DFT results

- MgNb2N4 [R-3m]: r2SCAN unit cell volume (hexagonal axes) 219.4 Å³, number of atoms in the cell 21
- graftonite-type Mn3(PO4)2 [P21/c]: r2SCAN+U cell volume V (Z = 4) 626.1 Å³
- Mg3CdTe4 [P-4m2]: PBEsol volume of the conventional unit cell (8 atoms) 267.7 Å³
- beta-FeB [Pnma]: HSE06 (remark: doubtful) unit-cell volume 70.83 Å³, number of formula units Z 4, volume per atom 8.854 Å³